r²SCAN predicts that Al₂B₅N₆P [R3m] has a lowest optical phonon at the zone centre (negative if imaginary) of 115.2 cm⁻¹.
r2SCAN+U gives Ag₃CrF₆ [R3̄c] an electron density of states mass of 0.37 m_e, an effective density of conduction states at 300 K of 5.7e+18 per cm³, a distance to the next conduction band of its spin of 1.45 eV, a distance to the conduction bottom of the other spin of 0.05 eV, a hole mass of 11 m_e and a hole density of states mass of 8.6 m_e.
r2SCAN+rVV10 predicts that TiSb₂(110)/Mo(110) has a work of separation of 3.36 J/m², a shortest distance across of 2.61 Å and a contact potential of 0.12 eV.
r²SCAN predicts that Ti₄BN₂ (130) [Cmcm] has a surface energy of 2.1 J/m².
r²SCAN predicts that a random mixed crystal of Ir₀.₅Pt₀.₅Ge [Pnma] has a mixing energy of -48.6 meV/atom, an interaction parameter of -0.389 eV per shared site, a density of 13.87 g/cm³ and a volume above Vegard's law of -0.6 %.
r2SCAN+U+rVV10 predicts that KV₂Br₈ [C2/m] has a magnetic moment of 0.3 μB per atom.
SevenNet-0+D3(BJ) (machine-learned potential) predicts that Cs₂CdSe₂ [Ibam] has a lowest optical phonon at the zone centre (negative if imaginary) of 34.17 cm⁻¹.
r2SCAN+rVV10 shifted to the HSE06 gap predicts that K₃AlP₂ [P1̄] has a theoretical onset above band gap of 0.41 eV, an onset of direct absorption at 10 per μm of 2.85 eV, a direct absorption at 589 nm of 2.6 per μm and an efficiency of an ideal solar cell 0.5 μm thick by direct absorption of 20.4 %.
r2SCAN+rVV10 predicts that Hf₆AlP₂ [Pnnm] has a formation energy of -0.8 eV per atom.
r²SCAN predicts that Sc₆Sb₃As₂Te [C2/m] has a plasma frequency of 2.95 eV, a rms Fermi velocity of 5.79 ×10⁵ m/s, a resistivity times mean free path of 33.9 ×10⁻¹⁶ Ω m², a lowest plasma frequency of 2.54 eV, a highest plasma frequency of 3.25 eV and a resistivity times mean free path along best axis of 28.9 ×10⁻¹⁶ Ω m².
HSE06 gives MgAu₂SiTe₄ [I4̄2m] a theoretical smallest direct gap of 0.704 eV.
r2SCAN+rVV10 and r2SCAN gives AgAlTe₂ (silver aluminium telluride) [Pmn2₁] an elastic constant (C11) of 64.4 GPa, an elastic constant (C12) of 27.8 GPa, an elastic constant (C13) of 37.9 GPa, an elastic constant (C22) of 71.1 GPa, an elastic constant (C23) of 39.4 GPa and an elastic constant (C33) of 57.9 GPa.
r²SCAN gives Y₆CO₂N₃ [C2/m] an electrons per atom (filled shells, Y 4d) of 1.6, a band centre from the Fermi level (filled shells, Y 4d) of -3.63 eV, an electrons per atom (filled shells, C 2p) of 3.4, a band centre from the Fermi level (filled shells, C 2p) of -2.01 eV, an electrons per atom (filled shells, O 2p) of 4.9 and a band centre from the Fermi level (filled shells, O 2p) of -5.68 eV.
r²SCAN gives LiCa₅Zn₅Sn [Imm2] a formation energy of -0.3 eV per atom.
r²SCAN gives Be2GeSiAs4 [I-4] a volume of 19 Å³ per atom.
r2SCAN+U predicts that SrCuCrF6 [P-1] (remark: the magnetic order is undecided) has a largest atomic moment of 2.39 μB, a magnetisation of 0.26 T and a lead of parallel spins over the best other order of 0.0 meV per magnetic atom.
PBEsol gives ZnCo3Te4O12 [P-1] (remark: not the ground state) a formation energy of -0.9 eV per atom.
PET-OMat-S (machine-learned potential) predicts that In2Ga2AlSb5 [I-4m2] (remark: without LO-TO splitting) has a highest zone-center phonon of 304 cm⁻¹.
r2SCAN+rVV10 predicts that SrBi2Se4 [R-3m] has a theoretical least direct gap of 0.95 eV and a theoretical band gap with spin-orbit coupling of 0.33 eV.
r2SCAN shifted to the HSE06 gap predicts that Bi2CdPtO6 [R3] has a refractive index at long wavelengths of 2.54, an electronic permittivity of 6.45, a refractive index at 589 nm of 2.76, a birefringence at long wavelengths of 0.065, a birefringence at 589 nm of 0.093 and an onset of direct absorption at 1 per μm of 2.23 eV.
HSE06 predicts that the N–Y complex (N_O–Y_Hf) in HfSiO₄ (hafnium orthosilicate) [I4₁/amd] (remark: the host may rearrange around N_O–Y_Hf(+1)) has a metastable transition level above valence band (+2/+1) of 0.89 eV and a metastable transition level below conduction band (+2/+1) of 6.35 eV.
PBEsol gives K2AgSbO4 [I-4] (+2% biaxial strain in the (001) plane) a lowest optical phonon at the zone centre (negative if imaginary) of -36.11 cm⁻¹.
r²SCAN gives Y₃IrPtAl₂Sn₂ [Amm2] a wavelength (dip in reflectance) of 440 nm and a reflectance (dip in reflectance) of 43 %.
r2SCAN+D3(BJ) predicts that CuIn [P6₃/mmc] (ε = +3% along [11̄00], all other strain components zero) has a density of states within about 0.2 eV of the Fermi level of 0.421 states/eV per atom, a mean Fermi velocity of 10.57 10⁵ m/s, an energy relative to the unstrained cell of 5.271 meV/atom and a uniaxial stress, positive in tension of 2.928 GPa.
HSE06 predicts that Ca₂AsI [Fd3̄m] has a formation energy of -1.5 eV per atom.
r2SCAN+rVV10 predicts that Cs2CeAg2Se4 [C2/m] has a mean Bader basin volume (Cs) of 36.8 Å³, a mean Bader basin volume (Ag) of 20.5 Å³, a mean Bader basin volume (Ce) of 19.6 Å³ and a mean Bader basin volume (Se) of 33.3 Å³.
r²SCAN gives YAgO [Cmce] a nearest neighbours (Y–O) of 2.23 Å and a nearest neighbours (Ag–Ag) of 2.76 Å.
r²SCAN predicts that Eu3AuO6 [P-1] has an elastic constant (C44) of 51.0 GPa, an elastic constant (C55) of 73.4 GPa, an elastic constant (C66) of 51.5 GPa, an elastic constant (C14) of 2.7 GPa, an elastic constant (C15) of -9.3 GPa and an elastic constant (C16) of -3.9 GPa.
PBEsol gives B19 VPt (remark: without LO-TO splitting) a highest zone-center phonon of 266 cm⁻¹.
HSE06 gives C on O's site next to La on Zr's site in HfZrO4 [Pc] (an ordered alloy) a net spin moment (charge +1) of 0 μB, a net spin moment (charge 0) of 1 μB, a net spin moment (charge -1) of 0 μB and a net spin moment (charge -3) of 0 μB.
r²SCAN gives BaCaSn [P6̄2m] a mean Bader charge (Ba) of 1.15 e, a mean Bader charge (Ca) of 1.29 e and a mean Bader charge (Sn) of -2.45 e.
HSE06 predicts that an Y vacancy defect in La₂YRhO₆ [P2₁/c] has a transition level above valence band (-2/-3) of 0.80 eV and a transition level below conduction band (-2/-3) of 2.83 eV.